r2SCAN+rVV10 shifted to the HSE06 gap gives Sr2TeCl2 (space group P-3m1) a direct absorption onset at α = 1 μm⁻¹ of 4.35 eV, a theoretical absorption onset energy minus bandgap of 0.48 eV, a direct absorption onset at α = 10 μm⁻¹ of 4.47 eV, a 589 nm absorption coefficient due to k-conserving transitions of 0.00 per μm and a theoretical maximum power conversion efficiency of a 0.5 μm thick solar cell from direct absorption of 0.0 %.
r2SCAN gives tetragonal RhAuZn2 (space group No. 139) an average Bader volume per Rh atom of 16.8 Å^3, an average Bader volume per Au atom of 18.7 Å^3 and an average Bader volume per Zn atom of 10.8 Å^3.
r2SCAN predicts that LaSc3Zn2 (space group P4/mmm) (remark: With all its spins parallel, the crystal lies 16 meV per spin above this order in r2SCAN, which is far less than in the model. So its spins don't follow the model, and none of these values can be relied on) has a TN of 193 K, a mean-field ordering temperature of 245 K, a TCW of -82 K, a spin-wave bandwidth of 358 meV and a max. magnon speed of 92 km/s.
r2SCAN predicts that orthorhombic BaAu5In2 (space group No. 71) has an average net Bader charge per Ba atom of 1.39 e, an average net Bader charge per Au atom of -0.56 e and an average net Bader charge per In atom of 0.70 e.
r2SCAN predicts that triclinic Li4PdP2S8 (space group No. 2) has an average Bader volume per Li atom of 4.0 Å^3, an average Bader volume per Pd atom of 18.2 Å^3, an average Bader volume per P atom of 10.5 Å^3 and an average Bader volume per S atom of 31.6 Å^3.
r2SCAN predicts that orthorhombic FeZn (space group No. 51) has a real part of the dielectric constant at a wavelength of 633 nm of 3.2 and an imaginary dielectric function ε2(633 nm) of 26.
r2SCAN predicts that tetragonal Pd4Pt4Sb (space group No. 139) has a modulus of elasticity in shear of 50.1 GPa, an E-modulus of 139 GPa, a Poisson's ratio of 0.39, a crystallographic density Dx of 15.8 g/cm³, a K of 213 GPa and a Ranganathan–Ostoja-Starzewski anisotropy index of 1.2.
r2SCAN gives orthorhombic YVO4 (space group No. 63) (remark: has imaginary modes) a maximum imaginary frequency in the phonon spectrum (given as negative) of -27 cm-1, a highest lattice vibrational frequency of 989 cm-1 and a frequency of the highest longitudinal optical (LO) mode at the Γ point of 989 cm-1.